DFT results

According to r²SCAN+rVV10 shifted to the HSE06 gap, LaS3Sb (space group P21/c, #14) has a long-wavelength refractive index of 2.68, an ε_inf of 7.16, a refractive index at a wavelength of 589 nm of 2.91, a zero-frequency electronic birefringence Δn(0) of 0.076, a birefringence at 589 nm of 0.092 and a threshold energy for direct absorption of 1 per micrometer of 2.77 eV.

At the r²SCAN+rVV10 level, HO4PbV (space group P-1, #2) shows a volume per atom of 14 Å3/atom.

According to r²SCAN+rVV10, amorphous (GeO2)0.392(SiO2)0.342(B2O3)0.146(P2O5)0.12 (remark: a learned potential made the glass; the cells have voids) has a longitudinal acoustic (LA) sound velocity vLA of 4.65 km s⁻¹ and a shear wave speed of 2.69 km s⁻¹.

According to r²SCAN+rVV10, CuGaTe2 (space group R3m, #160) has a shear modulus of 22.3 GPa, an E-modulus of 58.9 GPa, a Poisson ratio (ν) of 0.32, a ρ_calc of 5.96 g cm⁻³, a bulk modulus B of 55.4 GPa and an elastic anisotropy (universal index) of 0.81. Measurements on CuGaTe2 (chalcopyrite, I-42d) find a Young's modulus of 60.4 GPa (ultrasound), a density of 5.99 g/cm³ and a bulk modulus of 44 GPa.

At the DFT (r2SCAN) level, Ag3Al3Ca (space group P21/m, #11) shows an average partial charge on calcium by Bader partitioning of 1.37 e, an average partial charge on silver by Bader partitioning of -0.95 e and an average partial charge on aluminum by Bader partitioning of 0.49 e.

According to DFT (r2SCAN), Ru substituting for Ti (Ru_{Ti}) (6-fold site) in OTi (space group P-62m, #189) (1 in 18) has a substitutional energy of 5.1 eV.

According to r²SCAN with HSE06 band edges, Nb substituting for Ti (Nb_{Ti}) in Cu2Se3Ti (space group C2/m, #12) (in the growth that favours it most) (remark: further charges may be stable) has a formation energy at the VBM for charge state +1 of 0.38 eV and a formation energy at the VBM for charge state 0 of 0.90 eV.

According to HSE06+SOC, conduction-band electrons in CuPt-ordered AlAs2Ga (space group R3m, #160) has a Seebeck coefficient S at T = 600 K and doping concentration 1e+18 cm⁻³ of -336 μV K⁻¹, a Seebeck coefficient S at T = 600 K and doping concentration 1e+19 cm⁻³ of -190 μV K⁻¹ and a Seebeck coefficient S at T = 600 K and doping concentration 1e+20 cm⁻³ of -149 μV K⁻¹.

At the HSE03 level, Mg2OsRuO8 (space group P2) (remark: doubtful) shows a theoretical bandgap of 0.5 eV.

According to hybrid DFT (HSE06), Ca2CoFe7O24Sr6 (space group Cmm2, #35) has a theoretical bandgap Eg for a single spin orientation of 1.77 eV.

At the r²SCAN with HSE06 band edges level, Mg substituting for La (Mg_{La}) in InLaS3 (space group Pnma, #62) shows a (+/-) transition level above the valence band of 0.83 eV and a (+/-) transition level below the conduction band of 0.96 eV.

According to r²SCAN+rVV10, YSi(111) (Cmcm) on a Fe4N(110) (Pm-3m) substrate has a work per unit area to separate the interface into two free surfaces of 3.04 J/m^2, a closest atomic contact across the interface of 2.33 Å and a Φ(YSi) − Φ(Fe4N) of -0.08 eV.

At the DFT (r2SCAN) level, BiMoNaO8S (space group I-4, #82) shows a shortest S–O distance of 1.49 Å, a shortest Mo–O distance of 1.77 Å, a shortest Bi–O distance of 2.39 Å and a shortest Na–O distance of 2.45 Å.

At the DFT (r2SCAN) level, Ag3Pd (space group I4/mmm, #139) shows a magnetization M of 0.0 μ_B/atom.

According to r²SCAN+rVV10, CeClHI (space group P63mc, #186) has a Vzz at the H nucleus of -0.38 ×10²¹ V/m², an electric field gradient asymmetry η at the hydrogen nucleus of 0.00, an unsigned quadrupole coupling constant (QCC) of H of 0.026 MHz, a highest nuclear quadrupole resonance frequency of hydrogen of 0.020 MHz, a Vzz at the I nucleus of 6.82 ×10²¹ V/m² and an electric field gradient asymmetry η at the iodine nucleus of 0.08.

According to DFT (r2SCAN), Fe6Ga6Tb (space group Immm, #71) has an incompressibility of 125 GPa.

At the r²SCAN+rVV10 level, B(01-12) (R-3m) on a Bi2MgO6(100) (P42/mnm) substrate shows a work per unit area to separate the interface into two free surfaces of 5.11 J/m^2 and a closest atomic contact across the interface of 1.37 Å.

At the TASK level, Cd3In2Si2P4S4 (space group P-4) shows a theoretical direct–fundamental bandgap difference (TASK) of 0.00 eV.

At the DFT (r2SCAN) level, Ba3(PO4)2 (space group R-3m) shows a Vzz at the P nucleus of -0.90 ×10²¹ V/m² and an electric field gradient asymmetry η at the phosphorus nucleus of 0.00.

At the DFT (r2SCAN) level, Mg2Al4Si5O18 (space group Cccm) shows an rms displacement of Mg along the a axis at 298 K of 0.073 Å, a Mg rms displacement from equilibrium along b, ⟨u_b²⟩^(1/2), at 298 K of 0.071 Å, an rms displacement of Mg along c at 298 K of 0.084 Å, an rms displacement of Al along the a axis at 298 K of 0.068 Å, an Al rms displacement from equilibrium along b, ⟨u_b²⟩^(1/2), at 298 K of 0.071 Å and an rms displacement of Al along c at 298 K of 0.070 Å.

At the hybrid DFT (HSE06) level, an O-site vacancy (V_{O}) in amorphous Al42.86N14.29O42.86 (at.%) (mean over sites, Fermi level at the valence band's top, against O2 molecules) (remark: this method failed its lab check in oxides; a learned potential made the glass) shows an E_f (q = +2) of 0.03 eV, an E_f (q = +1) of 3.45 eV, an E_f (q = 0) of 5.99 eV, an E_f (q = -1) of 10.71 eV and an E_f (q = -2) of 15.31 eV.

According to r²SCAN+rVV10, NaPa3Rb4Te8 (space group R-3m, #166) has a VBM-referenced center of mass of the occupied Te 5s partial DOS of -11.15 eV, a 5p orbital population per Te atom (occupied states) of 4.7 and a VBM-referenced center of mass of the occupied Te 5p partial DOS of -2.78 eV.

According to r²SCAN+SOC, C10H10N4S (space group P-1, #2) has a band gap Eg including spin-orbit coupling (r2SCAN) of 2.36 eV.

At the DFT (r2SCAN) level, SnGe4O9 (space group C2) shows a 5s orbital population per Sn atom (occupied states) of 1.8, a VBM-referenced center of mass of the occupied Sn 5s partial DOS of -3.15 eV, a 5p orbital population per Sn atom (occupied states) of 0.9, a VBM-referenced center of mass of the occupied Sn 5p partial DOS of -3.30 eV, a 4s orbital population per Ge atom (occupied states) of 0.6 and a VBM-referenced center of mass of the occupied Ge 4s partial DOS of -8.27 eV.